Task: estimate the r²SCAN+U shifted to the HSE06 gap result for NaFe3(PO4)3 (C2/c).
Answer: calculated absorption onset energy minus bandgap 0.01 eV, direct optical absorption onset E_onset at 10 μm⁻¹ 1.23 eV, α at 589 nm (direct transitions only) 0.085 per μm and theoretical maximum power conversion efficiency of a 0.5 μm thick solar cell from direct absorption 14.5 %

In experiments on NiO (Fm-3m), the C44 is 105 GPa (NaCl-type, 296 K).
Task: estimate the vdW-DF-cx result for rock-salt NiO.
Answer: elastic modulus C33 388 GPa, elastic modulus C44 54.1 GPa and elastic modulus C66 54.1 GPa

Task: estimate the DFT (r2SCAN) result for iron rhodium boride (FeRh6B3) (Cm).
Answer: EFG V_zz (Fe) -1.50 ×10²¹ V/m² and EFG asymmetry (Fe) 0.85

Task: estimate the r²SCAN+rVV10 with HSE06 band edges result for CdCN2(01-12) (R-3m) covered by AgCl(100) (Fm-3m).
Answer: VBO (film − the substrate) -0.524 eV and CBO (film − the substrate) -1.76 eV

Task: estimate the r²SCAN+SOC result for bismuth oxide (Bi3O5) (P-1) (remark: The undoped crystal's own electrons and holes change the coefficient by 10 μV/K or more up to 10¹⁸ per cm³ at 900 K, and the second set's often at heavier doping and lower temperature too. Those values hang on the gap, and on giving electrons and holes the same relaxation time. r2SCAN usually makes a gap too narrow. HSE06 gives these bands a gap of 2.10 eV).
Answer: 900 K thermoelectric power (TEP) without doping -358 μV/K

Q: What does DFT (r2SCAN) give for the (100) surface of intermetallic CeRuSn (C2/m)?
A: The γ_surf is 0.8 J/m².

Q: What does r²SCAN+rVV10 give for P-4m2 InGaAs2(112) [zincblende (110)] on Fd-3m Ge(110), fit 3?
A: The work of separation (WoS) is 1.97 J/m², the minimum distance across the interface d_min is 2.44 Å and the interfacial dipole is -0.245 eV.

Task: estimate the hybrid DFT (HSE06) result for magnesium vanadium oxide (Mg2V3O8) (P63mc).
Answer: maximum magnitude of the atomic-sphere moment μ(V) 0.80 μB

Q: What does hybrid DFT (HSE06) give for Te_i in ordered Mg0.5Cd0.5Te (P-4m2)?
A: The E(+2/+1) - E_VBM is 0.19 eV, the E_CBM - E(+2/+1) is 2.18 eV, the E(+1/0) - E_VBM is 0.31 eV and the E_CBM - E(+1/0) is 2.06 eV.

Task: estimate the DFT (r2SCAN) result for Ge3Se5O (P1).
Answer: formation enthalpy -0.4 eV per atom

Q: What does r²SCAN+rVV10 give for sodium mercury indium bromide (Na2HgIn2Br6) (C2/m)?
A: The per-atom electron population of the occupied Hg(5d) states is 10, the band center ε_5d − E_VBM of occupied Hg states is -4.17 eV, the per-atom electron population of the occupied In(5s) states is 1.1, the band center ε_5s − E_VBM of occupied In states is -5.19 eV, the per-atom electron population of the occupied In(5p) states is 1.5 and the per-atom electron population of the occupied Br(4p) states is 5.5.

Q: What does DFT (r2SCAN) give for Zr6ZnSn (Pm-3)?
A: The shear elastic modulus is 54.9 GPa, the modulus of elasticity in tension is 140 GPa, the Poisson's ratio (μ) is 0.27, the crystal density is 7.03 g/cm^3, the bulk modulus under hydrostatic loading is 102 GPa and the universal anisotropy index A^U is 0.13.

Task: estimate the DFT (r2SCAN) result for Ca2Si5N8 (P21).
Answer: effective electron mass at 12° to the [101] direction 0.84 m0, effective electron mass at 3° to the [10−1] direction 0.94 m0 and electron effective mass along b 0.97 m0

Task: estimate the DFT (r2SCAN) result for intermetallic Sr2CaAu (Cmcm).
Answer: optical absorption per unit volume of a small spherical particle in water between 400 and 700 nm 65 μm²/μm³ and optical absorption per unit volume of a small spherical particle in water between 700 and 1350 nm 7.4 μm²/μm³

Task: estimate the r²SCAN+rVV10 result for potassium protactinium arsenide (KPaAs2) (R-3m) (T = 600 K).
Answer: cutoff frequency for 50% of the phonon heat transport 62 cm^-1 and cutoff frequency for 90% of the phonon heat transport 98 cm^-1

Task: estimate the r²SCAN+rVV10 result for Mg2CdTeSe2 (Cmc21).
Answer: shortest Mg–Se bond length 2.57 Å, shortest Cd–Se bond length 2.66 Å and shortest Mg–Te bond length 2.78 Å

Task: estimate the r²SCAN with HSE06 band edges result for F_O in barium magnesium oxide (BaMgO2) (Cmcm) (4c site at fractional coordinates (0, 0.69, 0.25), growth optimized for forming this defect).
Answer: defect formation enthalpy with the Fermi energy at midgap -0.59 eV

Q: What does r²SCAN+SOC give for electrons in zirconium iron palladium antimonide (Zr2FePdSb2) (I-42d) (remark: The undoped crystal's own electrons and holes change the coefficient by 10 μV/K or more up to 10¹⁸ per cm³ at 600 K and up to 10¹⁹ at 900 K, and the second set's often at heavier doping and lower temperature too. Those values hang on the gap, and on giving electrons and holes the same relaxation time. HSE06 gives these bands a gap of 1.12 eV)?
A: The (PF/τ)_max (300 K) is 7.5 ×10¹⁰ W/(m K² s), the (PF/τ)_max (600 K) is 24 ×10¹⁰ W/(m K² s) and the (PF/τ)_max (900 K) is 45 ×10¹⁰ W/(m K² s).

Q: What does r²SCAN+rVV10 give for RhBi4 (P4/nbm)?
A: The average QTAIM atomic volume of Rh is 20.2 Å³ and the average QTAIM atomic volume of Bi is 28.6 Å³.

Q: What does DFT (r2SCAN) give for intermetallic Y2Cu3Au (Imm2)?
A: The (ρλ)_max (worst transport axis) is 20.1 ×10⁻¹⁶ Ω m².

Task: estimate the DFT (r2SCAN) result for Ca2Ru7O18 (P-1).
Answer: mean atomic volume 12 Å3/atom

Q: What does DFT (r2SCAN) give for intermetallic SrAgSn (Pnma)?
A: The average interband dielectric loss factor ε″ over the 800–2500 nm band is 18.

Q: What does r²SCAN+rVV10 give for indium gallium chloride (InGaCl3) (P21/c)?
A: The ⟨q_Bader⟩(In) is 0.82 e, the ⟨q_Bader⟩(Ga) is 1.13 e and the ⟨q_Bader⟩(Cl) is -0.65 e.

Task: estimate the r²SCAN+SOC result for holes in ordered ZnTe0.8S0.2 (Imm2).
Answer: (PF/τ)_max (300 K) 5.4 ×10¹⁰ W/(m K² s), (PF/τ)_max (600 K) 11 ×10¹⁰ W/(m K² s) and (PF/τ)_max (900 K) 19 ×10¹⁰ W/(m K² s)